Simulation summary

Compound; Space group; Case; Functional; Result; experiment
Sn₂Mn₂Ba₅Te₃; I4/mmm, tetragonal; -; r2SCAN; "mass per unit volume 5.13 g cm⁻³; E_hull (compound itself excluded from the hull) 37 meV atom⁻¹; cohesive energy Ec 3.80 eV/atom; density of states at the Fermi level 0.08 per eV per atom"; -
CaNiMn2O5; Pbcm; -; r2SCAN+U; "mass per unit volume 5.04 g cm⁻³; E_hull (compound itself excluded from the hull) 62 meV atom⁻¹"; -
BeKH₃; I4/mmm, tetragonal; -; r2SCAN; "mass per unit volume 1.32 g cm⁻³; cohesive energy Ec 2.61 eV/atom"; -
MnMgLa₂O₆; R-3, rhombohedral; -; r2SCAN+U; "mass per unit volume 6.45 g cm⁻³; E_hull (compound itself excluded from the hull) -79 meV atom⁻¹"; -
Cs2MnTeO6; Imm2; -; r2SCAN+U; "mass per unit volume 4.83 g cm⁻³; E_hull (compound itself excluded from the hull) 41 meV atom⁻¹"; -
CaVH4; P4/mmm; -; r2SCAN; "mass per unit volume 2.84 g cm⁻³; E_hull (compound itself excluded from the hull) 106 meV atom⁻¹; cohesive energy Ec 3.05 eV/atom; density of states at the Fermi level 0.17 per eV per atom"; -
MnPF₆; R-3, rhombohedral; -; r2SCAN+U; "mass per unit volume 2.85 g cm⁻³; E_hull (compound itself excluded from the hull) 349 meV atom⁻¹"; -
EuBaSi₄; P-3m1, trigonal; -; r2SCAN; "mass per unit volume 4.79 g cm⁻³; E_hull (compound itself excluded from the hull) 41 meV atom⁻¹; cohesive energy Ec 4.29 eV/atom; density of states at the Fermi level 0.35 per eV per atom"; -
Lu₃LaS₆; P2₁/m, monoclinic; -; r2SCAN; "mass per unit volume 6.20 g cm⁻³; E_hull (compound itself excluded from the hull) -2 meV atom⁻¹; cohesive energy Ec 5.85 eV/atom"; -
YPd2; Fd-3m; -; r2SCAN; "mass per unit volume 8.95 g cm⁻³; E_hull (compound itself excluded from the hull) 99 meV atom⁻¹; cohesive energy Ec 4.91 eV/atom; density of states at the Fermi level 0.42 per eV per atom"; -
Mo2RhCu; P4mm; -; r2SCAN; "mass per unit volume 10.43 g cm⁻³; average nearest-neighbour interatomic distance 2.619 Å; unit-cell parameter a 3.183 Å; c-axis length 5.633 Å; mean Rh-site bond distance (CN = 14) 2.833 Å"; -
Sn₄In₅Sc₃; Pmmm, orthorhombic; -; r2SCAN; "mass per unit volume 7.04 g cm⁻³; E_hull (compound itself excluded from the hull) 44 meV atom⁻¹; cohesive energy Ec 3.43 eV/atom; density of states at the Fermi level 0.40 per eV per atom"; -
VFe₂O₅; Cmc2₁, orthorhombic; -; r2SCAN+U; "mass per unit volume 4.47 g cm⁻³; E_hull (compound itself excluded from the hull) 45 meV atom⁻¹"; -
2H-TaS₂; -; -; r2SCAN+D4; "mass per unit volume 6.80 g cm⁻³; density of states at the Fermi level 0.49 per eV per atom"; density = 6.86 g/cm³ (hexagonal)
CeLiBr₄F; I-4, tetragonal; -; r2SCAN+rVV10; "mass per unit volume 4.01 g cm⁻³; E_hull (compound itself excluded from the hull) 76 meV atom⁻¹; cohesive energy Ec 3.93 eV/atom"; -
perovskite VSrO₃; -; -; r2SCAN; "mass per unit volume 5.47 g cm⁻³; E_hull (compound itself excluded from the hull) -15 meV atom⁻¹; cohesive energy Ec 6.04 eV/atom; density of states at the Fermi level 0.27 per eV per atom"; -
MoReSi3; P4/nmm; -; r2SCAN; "mass per unit volume 9.13 g cm⁻³; E_hull (compound itself excluded from the hull) 61 meV atom⁻¹; cohesive energy Ec 5.77 eV/atom; density of states at the Fermi level 0.28 per eV per atom"; -
BeRh₆P₄; P-43m, cubic; -; r2SCAN; "mass per unit volume 7.80 g cm⁻³; cohesive energy Ec 5.19 eV/atom; density of states at the Fermi level 0.40 per eV per atom"; -
AuCsH₂; I4/mcm, tetragonal; -; r2SCAN+rVV10; "mass per unit volume 6.44 g cm⁻³; E_hull (compound itself excluded from the hull) -46 meV atom⁻¹; cohesive energy Ec 2.63 eV/atom"; -
B1 KBr; -; -; r2SCAN+rVV10; "mass per unit volume 2.83 g cm⁻³; cohesive energy Ec 3.18 eV/atom"; density = 2.75 g/cm³ (NaCl type, 293 K, X-ray), cohesive energy = 3.05 eV per atom
EuLiSb; P-6m2, hexagonal; -; r2SCAN; "mass per unit volume 5.73 g cm⁻³; E_hull (compound itself excluded from the hull) 113 meV atom⁻¹; cohesive energy Ec 3.10 eV/atom; density of states at the Fermi level 0.48 per eV per atom"; -
Cr₂Ba₃O₈; R-3m, rhombohedral; -; r2SCAN; "mass per unit volume 5.25 g cm⁻³; E_hull (compound itself excluded from the hull) -35 meV atom⁻¹; cohesive energy Ec 5.48 eV/atom"; density = 5.25 g/cm³ (hexagonal, 298 K)
AgGe₂SbTe₄; Cmmm, orthorhombic; -; r2SCAN+rVV10; "mass per unit volume 6.80 g cm⁻³; E_hull (compound itself excluded from the hull) 35 meV atom⁻¹; cohesive energy Ec 3.07 eV/atom; density of states at the Fermi level 0.05 per eV per atom"; -
Co₂I₃Cl; C2, monoclinic; -; r2SCAN+rVV10; "mass per unit volume 4.52 g cm⁻³; E_hull (compound itself excluded from the hull) 14 meV atom⁻¹; cohesive energy Ec 3.05 eV/atom"; -
B-Ta₂O₅; -; -; PBE; "mass per unit volume 8.46 g cm⁻³; E_hull (compound itself excluded from the hull) 9 meV atom⁻¹; cohesive energy Ec 7.38 eV/atom"; "Ta2O5 (phase not stated): cohesive energy = 7.16 eV per atom (atomization enthalpy at 298 K, from measured heats, thermochemical cycle); Ta2O5 (rhombic): density = 8.2 g/cm³"
CrCuCsSe₃; Cmcm, orthorhombic; -; PBE; "mass per unit volume 5.25 g cm⁻³; E_hull (compound itself excluded from the hull) 31 meV atom⁻¹; cohesive energy Ec 3.31 eV/atom; density of states at the Fermi level 0.53 per eV per atom"; -
La₃CaCI₃; P-31m, trigonal; -; r2SCAN+rVV10; "mass per unit volume 5.61 g cm⁻³; cohesive energy Ec 4.46 eV/atom; density of states at the Fermi level 0.432 per eV per atom"; -
UBC; Cmcm, orthorhombic; -; r2SCAN; "mass per unit volume 11.88 g cm⁻³; E_hull (compound itself excluded from the hull) -57 meV atom⁻¹; cohesive energy Ec 6.95 eV/atom; density of states at the Fermi level 0.73 per eV per atom"; -
LuMnCoB2; I-4m2; -; r2SCAN; "mass per unit volume 9.25 g cm⁻³; cohesive energy Ec 5.40 eV/atom; density of states at the Fermi level 0.40 per eV per atom"; -
MoO₃; Cm, monoclinic; no spin; r2SCAN+U; mass per unit volume 4.35 g cm⁻³; MoO3 (orthorhombic, Pnma): density = 4.71 g/cm³
La4In3Te; Pm-3m; -; r2SCAN; "mass per unit volume 5.98 g cm⁻³; cohesive energy Ec 3.87 eV/atom; density of states at the Fermi level 1.11 per eV per atom"; -
La4Fe3O12; P-1; -; r2SCAN+U; "mass per unit volume 6.42 g cm⁻³; E_hull (compound itself excluded from the hull) 52 meV atom⁻¹"; -